When hole carriers in IrGeP (Pmn2₁) is calculated with HSE06 + spin-orbit coupling, the thermopower S with 1e+18 carriers/cm³ at 600 K is 433 μV K⁻¹, the thermopower S with 1e+19 carriers/cm³ at 600 K is 335 μV K⁻¹, the thermopower S with 1e+20 carriers/cm³ at 600 K is 208 μV K⁻¹ and the thermopower S with 1e+21 carriers/cm³ at 600 K is 120 μV K⁻¹.